{"formula": "Se1 Sn1 Ti1", "sg": "P4/nmm, No. 129", "xc": "r2SCAN", "CIE 1976 lightness": 77, "CIELAB a*": -1, "CIE 1976 b* coordinate": -3, "chroma C*": 4}
{"formula": "Al1 Au1 Pd1 Zn1", "sg": "P4mm, No. 99", "xc": "r2SCAN", "CIE 1976 lightness": 80, "CIELAB a*": 17, "CIE 1976 b* coordinate": 9, "chroma C*": 19}